Computed values

Q: What does r2SCAN give for Hf<sub>2</sub>Fe<sub>3</sub>Si (No. 194)?
A: The bulk modulus is 168 GPa.

Q: What does r2SCAN give for LaIn2 (Imma)?
A: The bulk modulus is 58 GPa.

Q: What does r²SCAN+rVV10 give for Ba<sub>4</sub>BiSbO (No. 107)?
A: The bulk modulus is 35 GPa.

Task: estimate the r2SCAN result for HfPtSn (F-43m).
Answer: bulk modulus 153 GPa

Q: What does r2SCAN give for MgV<sub>4</sub>Ir<sub>5</sub> (No. 123)?
A: The bulk modulus is 233 GPa.

Q: What does r2SCAN give for Ho<sub>2</sub>CdGe<sub>2</sub> (No. 127)?
A: The bulk modulus is 84 GPa.

Q: What does r²SCAN+rVV10 give for C2H6Br2SSe (P21/c)?
A: The bulk modulus is 12 GPa.

Q: What does PBEsol give for MgIrRuCoC (No. 25) (superlattice with 2/2 periodicity)?
A: The bulk modulus is 243 GPa.